Simulation summary

formula, symmetry, case, method, remark, result, measured
AgGaZn2, R3m, -, r2SCAN meta-GGA, -, spectral extent of optical hyperbolicity 0.00 eV; avg. Im ε_inter for λ from 800 to 2500 nm 59, -
In3PuCl6, P21/c, -, r2SCAN+U, -, magnitude of the Pu spin magnetic moment with spin-orbit coupling 4.55 μB; total spin moment M_spin with spin–orbit coupling (SOC) 4.85 μB per formula unit, -
Ni4PdAlP, P4/mmm, "(101) surface, ending in Pd over Ni", r2SCAN meta-GGA, -, workfunction 4.27 eV, -
"a-O-Sr-Ti (20 at.% Sr and 20 at.% Ti, balance O)", -, zirconium incorporated on the titanium site, HSE06 hybrid DFT, this method failed its lab check; a learned potential made the glass; the carrier often lies away from the defect, "std. dev. of the +1/0 charge transition level (above VBM, over sites) 0.17 eV; std. dev. of the 0/-1 charge transition level (above VBM, over sites) 0.16 eV", -
B2Ga2InSb5, R3m, -, DFT (PBEsol), -, volume per atom 25.2 Å³ per atom, -
film of tetragonal Ba2ZrO4 (001) on tetragonal HgCdTe2 (001) [zincblende (100)], -, -, r2SCAN+rVV10 with HSE06 band edges, -, VBO (Ba2ZrO4 relative to HgCdTe2) -1.01 eV; CBO (Ba2ZrO4 relative to HgCdTe2) 3.17 eV, -
FeO9P3Rb, P1, -, r2SCAN+U shifted to the HSE06 gap, -, photon energy at which the direct absorption coefficient reaches 1 μm⁻¹ 5.86 eV; theoretical onset energy in excess of the band gap E_g 1.89 eV; photon energy at which the direct absorption coefficient reaches 10 μm⁻¹ 7.10 eV; direct absorption coefficient at 589 nm 0.00 per μm; photovoltaic efficiency limit of a 0.5 μm film from direct optical transitions 0.0 %, -
Cu2GaMg3Y3, P-62m, -, r2SCAN meta-GGA, -, theoretical E_g 0.00 eV, -
Ge2SrZn2, I4/mmm, -, r2SCAN meta-GGA, -, unsigned quadrupole coupling constant (QCC) of Zn 6.72 MHz; highest NQR transition frequency for Zn 2.02 MHz; germanium electric field gradient (V_zz) 7.75 ×10²¹ V/m²; (V_xx − V_yy)/V_zz at the Ge site 0.00; unsigned quadrupole coupling constant (QCC) of Ge 36.8 MHz; highest NQR transition frequency for Ge 6.13 MHz, -
Li5S8Zr3, R-3m, -, r2SCAN meta-GGA, -, reflectance at a wavelength of 450 nm 29 %; reflectance at a wavelength of 550 nm 22 %; reflectance at a wavelength of 633 nm 21 %; reflectance at a wavelength of 650 nm 20 %, -
α-ZnP2, P43212, -, r2SCAN meta-GGA, -, B/G 1.63; compressional wave velocity 6.26 km s⁻¹; S-wave velocity V_S 3.64 km s⁻¹; Debye-averaged speed of sound 4.04 km s⁻¹; Debye characteristic temperature 446 K; minimum lattice contribution to the thermal conductivity 1.0 W/(m K), Debye temperature = 465 K (α)
Ca2O7V2, C2/m, mobile electrons, r2SCAN+SOC, -, S at carrier concentration 1e+18 cm⁻³ and T = 600 K -803 μV/K; S at carrier concentration 1e+19 cm⁻³ and T = 600 K -605 μV/K; S at carrier concentration 1e+20 cm⁻³ and T = 600 K -407 μV/K; S at carrier concentration 1e+21 cm⁻³ and T = 600 K -214 μV/K, -
Mg2O7Ta2, P-1, -, HSE06 hybrid DFT, -, high-frequency dielectric constant 3.51; refractive index 1.87; birefringence Δn 0.144; reflectance in the transparent region below the gap 0.092; electronic part of the polarisability (α_el) 15.0 Å³ per formula unit, -
C4Cr4Y, I4/m, "(130)-oriented surface, outermost layer Cr, subsurface CrC", r2SCAN meta-GGA, -, displacement of surface chromium atoms away from the middle of the slab -0.04 angstrom, -
CaN3Zr2, Immm, -, r2SCAN meta-GGA, -, mean Ca Bader volume 13.6 Å3; mean Zr Bader volume 12.3 Å3; mean N Bader volume 16.2 Å3, -
B2CdO6Pb, R-3, -, r2SCAN meta-GGA, -, closest B–O contact distance 1.38 angstrom; closest Pb–O contact distance 2.18 angstrom; closest Cd–O contact distance 2.30 angstrom, -